Computed values

ReMo3 in R-3m, #166 by DFT-r2SCAN -> theoretical density 12.77 g cm⁻³, energy relative to the most stable decomposition products 29 meV per atom, cohesive energy (E_coh) 6.09 eV per atom, density of states at the Fermi energy 0.83 per eV per atom